Simulation summary

* rhombohedral CsSbO3 in R-3, #148: rev-vdW-DF2 energy of formation -1.64 eV per atom
* tetragonal CdAg4Ti3Li2 in P4/mmm, #123: DFT-r2SCAN energy of formation -0.07 eV per atom
* TlCaYSe3 in Imm2: r²SCAN+rVV10 energy of formation -1.77 eV per atom
* monoclinic BiNaKSbSe4 in C2, #5: r²SCAN+rVV10 energy of formation -0.79 eV per atom
* Zr3Pt2CuAl3 in P-62m: DFT-r2SCAN energy of formation -0.89 eV per atom
* Rb2NiP2 in Cmcm: r²SCAN+rVV10 energy of formation -0.31 eV per atom
* orthorhombic Ru3As2P4 in Pnnm, #58: DFT-r2SCAN energy of formation -0.60 eV per atom
* BaAu4Ga4 in P4/mbm, no spin: DFT-r2SCAN energy of formation -0.45 eV per atom
* rhombohedral Ir5Tm2B2 in R-3m, #166: DFT-PBE energy of formation -0.75 eV per atom
* rhombohedral Zr2HfN3 in R-3m, #166: DFT-r2SCAN energy of formation -1.93 eV per atom
* hexagonal Pd6YCa in P63/mmc, #194: DFT-r2SCAN energy of formation -0.67 eV per atom
* tetragonal InNiCuAg in P4/mmm, #123, 2:2 superlattice: DFT-PBE energy of formation 0.04 eV per atom